First-principles data

Formula  Space group  Method  Volume of the conventional unit cell (Z = 4) [Å³]
BaCuLuS2Te  Cmcm  DFT-r2SCAN  639.5